crystal; space group; theory; ρ [g cm⁻³]; mean nearest-neighbour distance [Å]; cell parameter a [Å]; mean In-site bond distance (CN = 8) [Å]
WRu2In; Fm-3m; GGA-PBEsol; 13.60; 2.708; 6.254; 2.708